{"formula": "trirutile magnesium tantalate", "xc": "r2SCAN+rVV10", "total spin moment [μB per formula unit]": 0.00}
{"formula": "orthorhombic gadolinium nickelate", "xc": "PBE", "total spin moment [μB per formula unit]": 7.99}
{"formula": "La3B2", "sg": "R-3, No. 148", "xc": "r²SCAN", "total spin moment [μB per formula unit]": 0.00}
{"formula": "MnCo3Ni2", "sg": "Amm2", "xc": "r²SCAN", "remark": "another spin order may be lower", "total spin moment [μB per formula unit]": 10.28}
{"formula": "CaCS3", "sg": "R-3c", "xc": "HSE06", "total spin moment [μB per formula unit]": 0.00}
{"formula": "Ag4BaK", "sg": "P6/mmm, No. 191", "xc": "r²SCAN", "total spin moment [μB per formula unit]": 0.00}
{"formula": "Na2W3Mo3Se6", "sg": "P-6", "xc": "r²SCAN", "total spin moment [μB per formula unit]": 0.00}
{"formula": "Np2TlS6", "sg": "Immm, No. 71", "xc": "r²SCAN", "total spin moment [μB per formula unit]": 0.00}
{"formula": "Cu5MnAs", "sg": "P4/mmm, No. 123", "xc": "LDA", "remark": "another spin order may be lower", "total spin moment [μB per formula unit]": 3.99}
{"formula": "VHfAlO6", "sg": "P21/c, No. 14", "xc": "r²SCAN", "total spin moment [μB per formula unit]": 0.00}
{"formula": "ReTi2O6", "sg": "P21/c, No. 14", "xc": "r²SCAN", "total spin moment [μB per formula unit]": 0.00}
{"formula": "Ga2CuSi2N5", "sg": "P1, No. 1", "xc": "r²SCAN", "total spin moment [μB per formula unit]": 0.00}